Computed values

r²SCAN predicts that Ti4Au4N3 (R-3m) has a volumetric mass density of 11.73 g/cc, an energy relative to competing phases of 31 meV/atom, an energy of cohesion of 5.42 eV per atom and a D(EF) of 0.42 per eV per atom. r²SCAN predicts that Sn3Ag2Sr2 (C2/m) has an average Sr Bader charge of 1.35 e, an average Ag Bader charge of -0.62 e and an average Sn Bader charge of -0.49 e. r2SCAN+rVV10 predicts that ScAgNa2I6 (R3) has a formation energy relative to the convex hull of 39 meV/atom, an energy of cohesion of 3.01 eV per atom, a volumetric mass density of 4.43 g/cc and a ΔHf (incl. SOC) of -1.162 eV per atom. r²SCAN predicts that HfCrCuS4 (Imma) has a single-axis rms displacement u_rms (Cu, 298 K) of 0.102 Å, a single-axis rms displacement u_rms (Cr, 298 K) of 0.078 Å, a single-axis rms displacement u_rms (Hf, 298 K) of 0.090 Å and a single-axis rms displacement u_rms (S, 298 K) of 0.082 Å.